Kwant, on bands from HSE06 with spin-orbit coupling run on LiCuIn2Se4 (I-4) finished: peak forward tunnelling current = 3.34 log₁₀ of A/cm², tunnelling resistance at zero bias = -4.9 log₁₀ of Ω cm², tunnelling current at a reverse bias of 0.3 V = 5 log₁₀ of A/cm²